Computed values

Q: What does DFT (r2SCAN) give for Ca2MgPt3Al4 (P-4m2)?
A: The shear modulus is 23.1 GPa, the tensile modulus is 64.1 GPa, the Poisson's ratio ν is 0.39, the density is 6.87 g/cm³, the inverse volume compressibility is 92.7 GPa and the universal anisotropy is 3.6.

Task: estimate the DFT (r2SCAN) result for Rh5Zr6Mg (Immm).
Answer: zz component of the Mg electric-field-gradient tensor in its principal axis system -0.79 ×10²¹ V/m², (Vxx − Vyy)/Vzz at the Mg site 0.43, magnitude of CQ(Mg) 3.80 MHz and highest ν_NQR(Mg) 1.10 MHz

Task: estimate the DFT (r2SCAN) result for Ca2BiO2(AsO4) (Cmc21).
Answer: calculated E_gap 3.78 eV

Q: What does DFT (r2SCAN) give for double perovskite Ba2YSbO6 (Fm-3m)?
A: The stiffness matrix element C11 is 281 GPa, the stiffness matrix element C12 is 74.9 GPa and the stiffness matrix element C44 is 76.6 GPa.

Task: estimate the r²SCAN+rVV10 result for the (131) surface of Ho4InSe2 (Cmcm).
Answer: surface energy σ 1.10 J/m^2

Task: estimate the DFT (r2SCAN) result for Rh12CaB6 (R-3m).
Answer: mean atomic volume 12.5 A^3/atom

Q: What does DFT (r2SCAN) give for afwillite (Ca3Si2O6(OH)2·2H2O)?
A: The stiffness matrix element C44 is 25.4 GPa, the stiffness matrix element C55 is 29.1 GPa, the stiffness matrix element C66 is 39.9 GPa, the stiffness matrix element C15 is 8.7 GPa, the stiffness matrix element C25 is 6.4 GPa and the stiffness matrix element C35 is 3.5 GPa.

Task: estimate the N12 result for CuScLa2 (P4mm).
Answer: ΔHf -0.02 eV per atom

Q: What does DFT (r2SCAN) give for Ti3NiZn2 (P4mm)?
A: The Ti–Ni nearest-neighbor distance is 2.54 angstrom, the Ni–Zn nearest-neighbor distance is 2.57 angstrom and the Ti–Zn nearest-neighbor distance is 2.64 angstrom.

Q: What does hybrid DFT (HSE06) give for Al2Ga3P3Sb2 (R3m)?
A: The calculated minimum direct energy gap is 0.397 eV.

Task: estimate the r²SCAN+rVV10 shifted to the HSE06 gap result for NpK2SbTe4 (P2/m).
Answer: RI at 589 nm (close to the ab-plane normal) 3.11, 589 nm refractive index along an indicatrix axis inclined at 8° to a 3.69 and RI at 589 nm (along b) 3.89

Q: What does DFT (r2SCAN) give for TlTb2 (Pmmn)?
A: The λ at the reflectance dip is 410 nm and the reflectance R(λ_dip) is 40 %.